DFT (r2SCAN) predicts that Na3Y2InO6 (No. 12) has an effective electron mass at 3° to the ab-plane normal of 0.51 m_e and an electron effective mass perpendicular to that direction of 0.41 m_e.
r2SCAN+rVV10 predicts that Rb(H2Se)(SeH) (Cmc21) has an electron m* (∥ c) of 0.34 m_e, a b-axis electron effective mass of 0.39 m_e and an a-axis electron effective mass of 0.41 m_e.
r2SCAN+rVV10 predicts that CsCrP2O2Se5 (No. 1) has an electron mass 7° off the [1−10] direction of 1.4 m_e and an electron mass 13° off the [110] direction of 5.2 m_e.
DFT (r2SCAN) gives Tutton salt Cs2Zn(SO4)2·6H2O an electron effective mass at 5° from the c axis of 0.49 m_e, an electron effective mass m* along a direction tilted 5° from the reciprocal axis a* of 0.51 m_e and a b-axis electron effective mass of 0.52 m_e.